Computed values

## Al2Zr5Sc [P4/mmm, No. 123]
r2SCAN meta-GGA results
remark: the magnetic order is undecided
total magnetic moment: 0.59 μB/formula unit

## CrGe3 [Cmmm, No. 65]
r2SCAN meta-GGA results
total magnetic moment: 0.03 μB/formula unit

## Co2Ge [Pnma, No. 62]
GGA-PBE results
total magnetic moment: 1.25 μB/formula unit

## Rb2As3 [Fmmm, No. 69]
HSE06 hybrid DFT results
total magnetic moment: 0.00 μB/formula unit

## CrVO4-type FePO4
r2SCAN meta-GGA results
total magnetic moment: 0.00 μB/formula unit

## Cr2MnCaO6 [Amm2, No. 38]
r²SCAN+U results
total magnetic moment: 0.00 μB/formula unit

## Bi2Pt2Li4Na [P3m1, No. 156]
r2SCAN meta-GGA results
total magnetic moment: 0.00 μB/formula unit

## GeV4Te8 [F-43m]
r²SCAN+rVV10 results
total magnetic moment: 7.46 μB/formula unit

## ZnNiMn2 [P4/mmm, No. 123]
r²SCAN+rVV10 results
remark: another spin order may be lower
total magnetic moment: 8.47 μB/formula unit

## Rb2TlFeO4 [I-4]
PBEsol+U results
remark: not the ground state
total magnetic moment: 5.00 μB/formula unit

## Ta2Si [Pnma, No. 62]
r²SCAN+rVV10 results
total magnetic moment: 0.00 μB/formula unit

## InAlBi2 [Pna21]
r²SCAN+rVV10 results
total magnetic moment: 0.00 μB/formula unit

## YGa [Cmcm]
r²SCAN+rVV10 results
total magnetic moment: 0.3 μB/formula unit

## Ga2Cu5Nb6 [P212121, No. 19]
r2SCAN meta-GGA results
total magnetic moment: 0.00 μB/formula unit

## NiPd2CoFe4 [I4/mmm, No. 139]
DFT-LDA results
remark: another spin order may be lower
total magnetic moment: 13.05 μB/formula unit

## In2FeYb [Cmcm, No. 63]
PBEsol+SOC results
remark: 4f moments left out; another spin order may be lower
total magnetic moment: 2.22 μB/formula unit

## PbSe [C2/m]
GGA-PBE results
total magnetic moment: 0.00 μB/formula unit

## RhCs3O4 [I4/mmm, No. 139]
vdW-DF2 results
remark: another spin order may be lower
total magnetic moment: 2.0 μB/formula unit

## Pb3TlNi4Zr4 [P-43m, No. 215]
GGA-PBEsol results
total magnetic moment: 0.00 μB/formula unit

## Zn2MnLa [P4/mmm, No. 123]
DFT-LDA results
remark: another spin order may be lower
total magnetic moment: 3.13 μB/formula unit

## (NH3OH)2C4O4N10·H2O [P21, No. 4]
r²SCAN+rVV10 results
total magnetic moment: 0.00 μB/formula unit

## V3Fe4Sn [I4/mmm]
r2SCAN meta-GGA results
total magnetic moment: 4.60 μB/formula unit

## NbNaN2 [Fd-3m, No. 227]
r²SCAN+rVV10 results
total magnetic moment: 0.00 μB/formula unit

## CoCa2C [I-42d, No. 122]
r2SCAN meta-GGA results
total magnetic moment: 0.00 μB/formula unit